DFT results

monoclinic HfO2 [P21/c], Sn on Hf's site next to Ti on Hf's site by HSE (remark: shallow levels aren't counted) → highest stable charge state 1 e, minimum stable defect charge q -3 e